First-principles data

Within PET-OMat-S+D3(BJ) (machine-learned potential), trigonal ordered Hf0.75Zr0.25S2 (space group P-3m1) is found to have a cell volume V of 258.9 Å³, a number of atoms in the cell of 12 and a volume per atom of 21.58 Å³.
Within r2SCAN, hexagonal Ti3Si (space group P63/mmc) is found to have a cell volume V of 123.5 Å³ and a number of atoms in the cell of 8.
orthorhombic CuZrNS (space group Pmn21) was studied in r2SCAN, where its cell volume V (Z = 2) equals 127.5 Å³ and its volume per atom equals 15.94 Å³.
monoclinic ordered W0.5Mo0.5Si2 (space group C2/m) was studied in PBEsol, where its cell volume V equals 160.4 Å³ and its number of atoms in the cell equals 12.
trigonal SrNa2S2 (space group P-3m1) was studied in r2SCAN, where its cell volume V (Z = 1) equals 122.9 Å³ and its volume per atom equals 24.59 Å³.
tetragonal LuCoSi (space group P4/nmm) was studied in HSE06, where its cell volume V (Z = 2) equals 98.52 Å³ and its volume per atom equals 16.42 Å³.
Within LDA, hexagonal rhodium aluminide (space group P63/mmc) is found to have a cell volume V (4 atoms) of 54.26 Å³.
LuMnBO5 (space group P21/c) was studied in r2SCAN+U, where its cell volume V equals 666.2 Å³ and its number of formula units Z equals 8.
Within r2SCAN, orthorhombic Sr3In2Sn2 (space group Immm) is found to have a cell volume V of 478.5 Å³ and a number of formula units Z of 2.
rhombohedral NiCu3 (space group R-3m) was studied in PBEsol, where its cell volume V (hexagonal axes, Z = 3) equals 132.5 Å³.
Within vdW-DF3-opt1, orthorhombic La3Rh2In2Ga (space group Amm2) is found to have a cell volume V (Z = 2) of 388.8 Å³ and a volume per atom of 24.30 Å³.
cubic Laves phase LaPt2 was studied in r2SCAN, where its cell volume V (24 atoms) equals 478.8 Å³ and its volume per atom equals 19.95 Å³.